With r2SCAN+rVV10, we obtain for K$_{2}$EuMgSb$_{2}$ (space group Pmc2$_{1}$) a magnetic moment on the europium atom of 6.91 μ_B.

Calculations on Fr$_{2}$NaNpCl$_{6}$ (space group Fm-3m) with r2SCAN+rVV10 yield a magnetic moment on the neptunium atom of 3.66 μ_B.

With r2SCAN+U, we obtain for MnRhAsO$_{6}$ (space group P-31c) a magnetic moment on the manganese atom of 3.85 μ_B, a magnetic moment on the rhodium atom of -0.53 μ_B and a magnetic moment on the oxygen atom of -0.11 μ_B.

Calculations on chromium(III) carbodiimide (space group R-3c) with DFT-r2SCAN yield a magnetic moment on the chromium atom of 2.48 μ_B and a magnetic moment on the carbon atom of 0.03 μ_B.

Calculations on CrFeSb (space group F-43m) with DFT-r2SCAN yield a magnetic moment on the chromium atom of 3.41 μ_B, a magnetic moment on the iron atom of -2.59 μ_B and a magnetic moment on the antimony atom of -0.05 μ_B.

With r2SCAN+rVV10, we obtain for Rb$_{2}$NpPuS$_{4}$ (space group P2/m) a magnetic moment on the neptunium atom of 3.64 μ_B and a magnetic moment on the plutonium atom of 4.78 μ_B.

With DFT-r2SCAN, we obtain for ordered Y$_{2}$Ga$_{0.5}$Al$_{0.5}$ (space group C2/c) a magnetic moment on the aluminum atom of -0.05 μ_B.

Calculations on Ca$_{6}$GaSb$_{2}$ (space group P-62m) with r2SCAN+rVV10 yield a magnetic moment on the gallium atom of -0.06 μ_B.

Calculations on CdMnPuO6 (space group P-31c) with r2SCAN+U yield a magnetic moment on the manganese atom of 2.60 μ_B, a magnetic moment on the plutonium atom of 2.24 μ_B and a magnetic moment on the oxygen atom of -0.10 μ_B.

Calculations on Rb$_{2}$NiNp$_{3}$O$_{12}$ (space group R-3m) with DFT-r2SCAN yield a magnetic moment on the nickel atom of 1.59 μ_B.

Calculations on HfMn$_{2}$Ga$_{5}$ (space group I4/mmm) with DFT-r2SCAN yield a magnetic moment on the hafnium atom of -0.05 μ_B and a magnetic moment on the manganese atom of 3.24 μ_B.

With DFT-r2SCAN, we obtain for HfCo$_{8}$Zn$_{3}$ (space group P3m1) a magnetic moment on the hafnium atom of -0.33 μ_B.

Calculations on VMnCoSi (space group F-43m) with DFT-r2SCAN yield a magnetic moment on the vanadium atom of 0.59 μ_B, a magnetic moment on the manganese atom of -0.59 μ_B and a magnetic moment on the cobalt atom of 1.05 μ_B.

Calculations on LiCu2UCl8 (space group #2) with r2SCAN+U yield a magnetic moment on the copper atom of -0.37 μ_B and a magnetic moment on the uranium atom of 1.86 μ_B.

With DFT-r2SCAN, we obtain for Zr$_{3}$Mn$_{2}$ (space group C2/c) a magnetic moment on the manganese atom of 3.45 μ_B.

With r2SCAN+rVV10, we obtain for Tl$_{4}$PuS$_{4}$ (space group C2/m) a magnetic moment on the plutonium atom of 4.06 μ_B.

Calculations on ThTcAsN (space group P4/nmm) with DFT-r2SCAN yield a magnetic moment on the technetium atom of 0.76 μ_B and a magnetic moment on the arsenic atom of -0.05 μ_B.

Calculations on L12 FePd$_{3}$ with DFT-r2SCAN yield a magnetic moment on the iron atom of 3.57 μ_B and a magnetic moment on the palladium atom of 0.35 μ_B. When it is measured, the ordered moment is 2.72 μB (Cu3Au type, for Fe, ordered state) and the ordered moment is 0.34 μB (Cu3Au type, for Pd).

Calculations on FeInAlF6 (space group C2) with r2SCAN+U yield a magnetic moment on the iron atom of 3.50 μ_B.

Calculations on Rb$_{2}$LaPuTe$_{4}$ (space group P2/m) with r2SCAN+rVV10 yield a magnetic moment on the plutonium atom of 4.97 μ_B.

With r2SCAN+rVV10, we obtain for Cs$_{2}$CuMnSe$_{4}$ (space group Fddd) a magnetic moment on the copper atom of -0.18 μ_B, a magnetic moment on the manganese atom of 2.60 μ_B and a magnetic moment on the selenium atom of -0.09 μ_B.

Calculations on CeMnH$_{5}$ (space group Cmcm) with DFT-r2SCAN yield a magnetic moment on the cerium atom of 0.76 μ_B and a magnetic moment on the manganese atom of -0.73 μ_B.

With DFT-r2SCAN, we obtain for CoPt$_{2}$Cu (space group P4/mmm) a magnetic moment on the cobalt atom of 2.23 μ_B, a magnetic moment on the platinum atom of 0.28 μ_B and a magnetic moment on the copper atom of 0.03 μ_B.

Calculations on Cu$_{2}$GaF$_{6}$ (space group Pnnm) with DFT-r2SCAN yield a magnetic moment on the copper atom of 0.43 μ_B.

With r2SCAN+U, we obtain for BaMgVF6 (space group P-31c) a magnetic moment on the vanadium atom of 2.28 μ_B.

Calculations on LaCeSi (space group I4/mmm) with DFT-r2SCAN yield a magnetic moment on the lanthanum atom of 0.17 μ_B, a magnetic moment on the cerium atom of 0.74 μ_B and a magnetic moment on the silicon atom of -0.05 μ_B.

With DFT-r2SCAN, we obtain for Sc$_{6}$PtAl$_{3}$ (space group P2$_{1}$/m) a magnetic moment on the platinum atom of 0.06 μ_B.

With DFT-r2SCAN, we obtain for Y$_{3}$NiGa$_{2}$ (space group Pnma) a magnetic moment on the nickel atom of -0.07 μ_B.

With DFT-r2SCAN, we obtain for TiMnFeGe (space group F-43m) a magnetic moment on the titanium atom of -0.95 μ_B, a magnetic moment on the manganese atom of 3.39 μ_B and a magnetic moment on the iron atom of 2.57 μ_B.

With DFT-r2SCAN, we obtain for FeCo$_{2}$ (space group C2/m) a magnetic moment on the iron atom of 2.97 μ_B.

Calculations on CaMnTi$_{8}$(PO$_{4}$)$_{12}$ (space group R-3) with r2SCAN+U yield a magnetic moment on the manganese atom of 4.36 μ_B.

With r2SCAN+U, we obtain for CrSnO2 (space group P63/mmc) a magnetic moment on the chromium atom of 2.51 μ_B.